{"compound": "cubic TaMnCoAl", "space_group": "F-43m, no. 216", "method": "DFT-r2SCAN", "average electronic dielectric constant": 31.48}
{"compound": "CaAgBiF6", "space_group": "P42nm", "method": "DFT-r2SCAN", "average electronic dielectric constant": 2.53}